DFT results

1. monoclinic Br7 S1 Ta3 [No. 8], n-type carriers: HSE06 + spin-orbit coupling Seebeck coefficient at 900 K (doping 1e+18 per cm³) -753 μV/K, Seebeck coefficient at 900 K (doping 1e+19 per cm³) -560 μV/K, Seebeck coefficient at 900 K (doping 1e+20 per cm³) -361 μV/K, Seebeck coefficient at 900 K (doping 1e+21 per cm³) -157 μV/K